Within PBEsol, triclinic AlIn3N2PAs (P1) is found to have a conventional cell volume of 150.5 Å³ and a number of atoms in the cell of 8.
Within PBE, Er3Mn4Si4 (Immm) is found to have a volume of the conventional unit cell of 365.4 Å³ and a number of atoms in the cell of 22.